DFT results

Rb2Co3S4 [Ibam] by r²SCAN => net magnetic moment μ 0.00 Bohr magnetons per atom
Sn₅Ge₃O₁₂ [R-3, #148] by r²SCAN => net magnetic moment μ 0.00 Bohr magnetons per atom
Fe8Al3 [R-3m] by PBEsol => net magnetic moment μ 1.44 Bohr magnetons per atom
Ca₆Al₂N [I4/mmm, #139] by r²SCAN => net magnetic moment μ 0.18 Bohr magnetons per atom
SrFe₂C₂ [I4/mmm, #139] by r²SCAN => net magnetic moment μ 0.00 Bohr magnetons per atom
La₆InBi [P4/mmm, #123] by r²SCAN => net magnetic moment μ 0.16 Bohr magnetons per atom
OsGe [Pnma, #62] by r²SCAN => net magnetic moment μ 0.00 Bohr magnetons per atom
Ce3Y2PuS6 [C2/m] by r²SCAN => net magnetic moment μ 0.19 Bohr magnetons per atom
Cs2CrH5 [P4/mmm] by r²SCAN+rVV10 => net magnetic moment μ 0.00 Bohr magnetons per atom
Ta7(P2O7)8 [P-1] by r²SCAN => net magnetic moment μ 0.04 Bohr magnetons per atom
Pb₂InPuBr₈ [P2/m, #10] by r²SCAN+rVV10 => net magnetic moment μ 0.42 Bohr magnetons per atom
Zr2FeGe [P21/m] by r²SCAN => net magnetic moment μ 0.00 Bohr magnetons per atom
Li4Fe2Ti3V3O16 [P1] by r²SCAN+U => net magnetic moment μ 0.18 Bohr magnetons per atom
Zr₃BN [Cmcm, #63] by r²SCAN => net magnetic moment μ 0.00 Bohr magnetons per atom
FePd₆Sb [P4/mmm, #123] by r²SCAN => net magnetic moment μ 0.00 Bohr magnetons per atom
Na4SrFe3(PO4)4 [Pm] by r²SCAN+U (remark: the magnetic order is undecided) => net magnetic moment μ 0.14 Bohr magnetons per atom
AuSe (gold monoselenide) [P2₁/c, #14] by r²SCAN+D4 => net magnetic moment μ 0.00 Bohr magnetons per atom
CoRu₅Sn₆ [C2/m, #12] by AM05 => net magnetic moment μ 0.23 Bohr magnetons per atom
Sr₂CoTeSe₅ [P1, #1] by r²SCAN (remark: the magnetic order is undecided) => net magnetic moment μ 0.09 Bohr magnetons per atom
Ca₃Mn₅Cl₁₆ [Cm, #8] by r²SCAN+U+rVV10 => net magnetic moment μ 0.21 Bohr magnetons per atom
YTa₂Pd₉ [P4/mmm, #123] by r²SCAN => net magnetic moment μ 0.07 Bohr magnetons per atom
BaCu₂As₂ [I4/mmm, #139] by r²SCAN => net magnetic moment μ 0.00 Bohr magnetons per atom
MgZn4InAlO8 [Pm] by r²SCAN => net magnetic moment μ 0.00 Bohr magnetons per atom
double perovskite Ba2MnMoO6 [Fm-3m] by r²SCAN+U => net magnetic moment μ 0.00 Bohr magnetons per atom